{"formula": "intermetallic Mg₈Ag", "sg": "Cmcm, no. 63", "xc": "r²SCAN", "total magnetic moment [μB per formula unit]": 0.00}